Ni1 V1 [P4/nmm, tetragonal]
functional: r2SCAN+rVV10
cell volume V (Z = 2): 46.79 Å³

Bi2 Ca1 Ga2 O7 [R32, rhombohedral]
functional: GGA-PBEsol
cell volume V (hexagonal axes, Z = 3): 579.8 Å³

KAlO2 [Cmce]
functional: r²SCAN
cell volume V (Z = 8): 491.5 Å³
volume per atom: 15.36 Å³

O5 V2 [P-1, triclinic]
functional: PET-OMat-S+D3(BJ) (machine-learned potential)
cell volume V: 185.3 Å³
number of atoms in the cell: 14